When KRbMgZn2Se4 (space group Cm) is calculated with PBEsol, the unit cell volume (Z = 2) is 452.4 Å³.
We ran r2SCAN on SrGaAsO (space group P63mc) and found that its unit cell volume is 165.8 Å³ and its number of atoms in the cell is 8.
When quartz-type BPO4 (space group P3121) is calculated with r²SCAN0, the unit cell volume (Z = 3) is 170.1 Å³.
When Ti5Co (space group R-3m) is calculated with PBE, the unit cell volume (hexagonal axes, 18 atoms) is 288.5 Å³.
We ran r2SCAN on Zr5VAu2 (space group P-4m2) (remark: not the ground state) and found that its unit cell volume is 160.5 Å³, its number of atoms in the cell is 8 and its volume per atom is 20.07 Å³.
When Nb4W3 (space group Cm) is calculated with r2SCAN, the unit cell volume is 237.5 Å³ and the number of formula units Z is 2.
We ran MACE-MPA-0 (machine-learned potential) on LuSc5Se4P4 (space group P-1) and found that its unit cell volume (Z = 1) is 318.6 Å³ and its volume per atom is 22.76 Å³.
When In2Se3 (space group Cmc21) is calculated with r²SCAN+rVV10, the unit cell volume (20 atoms) is 544.4 Å³.